Simulation summary

We ran r2SCAN+rVV10 on La5PdSe4 (I4/mmm) (remark: metallic, and in good metals electrons carry most of the heat) and found that its Pugh ratio (K/G) is 2.24, its longitudinal elastic wave velocity (v_l) is 4.21 km s⁻¹, its S-wave velocity V_S is 2.22 km s⁻¹, its Debye-averaged speed of sound is 2.49 km s⁻¹, its Debye temperature θ_D is 243 K and its minimal lattice thermal conductivity (k_min) is 0.52 W/(m K).

When AuLaMgSn (F-43m) is calculated with DFT (r2SCAN), the Drude plasma energy ħΩ_p is 2.36 eV, the root-mean-square Fermi velocity is 5.89 ×10⁵ m/s and the ρ_0λ product is 57.2 ×10⁻¹⁶ Ω m².

We ran mBEEF on Cl6NiPd (R-3) (remark: not the ground state) and found that its conduction-band effective mass is 1.85 m0.

We ran DFT (r2SCAN) on As2Be (C2/c) (temperature: 300 K) and found that its lattice thermal conductivity κ_L is 45 W/(m K), its isotope-pure lattice thermal conductivity (LTC) is 45 W/(m K), its lattice contribution to the thermal conductivity with 100 nm grains is 13 W/(m K), its thermal diffusivity α (lattice only) is 25 mm²/s, its isochoric heat capacity Cv is 1.81 MJ/(m³ K) and its heat-capacity-weighted mean anharmonic linewidth relative to frequency (%) is 0.27.

When In_Sb in Sb3Y5 (P63/mcm) (1 of 12 replaced) is calculated with hybrid DFT (HSE06), the electronic density of states near the Fermi level (within about 0.4 eV) is 0.616 states/eV per atom.

When Cu4Si2S4TeSe (Cm) is calculated with PBEsol+D3(BJ) (remark: doubtful: it includes the strain energy of another functional's geometry), the formation enthalpy is -0.37 eV per atom.

When Ga2I4KNa (P2/m) is calculated with r2SCAN+rVV10, the volume is 36.7 Å3/atom.

We ran DFT (r2SCAN) on La2NiGa3 (Fmmm) and found that its abs. cross section per particle volume (small sphere in water, 400–700 nm) is 22 μm²/μm³ and its abs. cross section per particle volume (small sphere in water, 700–1350 nm) is 7.7 μm²/μm³.

We ran DFT (r2SCAN) on vacancy-mediated Bi diffusion on the Si sublattice in diamond-cubic Si (1- charge state, unpaired electrons: 2) (remark: If the spin changes on the way, to 0 unpaired electrons, the barrier in r2SCAN could be as low as 1.65 eV; If the spin changes on the way, to 0 unpaired electrons, the barrier in HSE06 could be as low as 1.52 eV; this method missed its lab check) and found that its ΔE_m for three-dimensional migration is 1.94 eV.

When Cu2STe (P-4m2) is calculated with DFT (LDA), the volume is 19.9 Å3/atom.

When Cl6CrMgRb (P312) is calculated with r2SCAN+U+rVV10, the 4p-projected electron count per Rb site in the occupied bands is 6.0, the occupied Rb 4p band centre relative to the VBM is -8.67 eV, the 3d-projected electron count per Cr site in the occupied bands is 4.4, the occupied Cr 3d band centre relative to the VBM is -1.91 eV, the 3p-projected electron count per Cl site in the occupied bands is 5.6 and the occupied Cl 3p band centre relative to the VBM is -1.69 eV.

When ZnCl2 (Ibam) is calculated with r2SCAN+rVV10, the shear modulus is 5 GPa and the Young's modulus (Y) is 14 GPa.

When AlLa2MnO6 (P4/mmm) is calculated with r2SCAN+U, the Drude plasma energy ħΩ_p is 1.89 eV, the root-mean-square Fermi velocity is 4.45 ×10⁵ m/s, the ρ_0λ product is 69.8 ×10⁻¹⁶ Ω m², the minimum plasma frequency is 0.01 eV, the ħω_p (max) is 2.31 eV and the product of resistivity and electron mean free path along the most favourable axis is 46.5 ×10⁻¹⁶ Ω m².

When Ga4Mn (Im-3m) is calculated with DFT (r2SCAN), the incompressibility is 89 GPa.

We ran DFT (r2SCAN) on LaNiSi (I41md) and found that its volume is 20.4 Å3/atom.

We ran r2SCAN+rVV10 on BiCa8Sb5 (I-4) and found that its incompressibility is 42 GPa.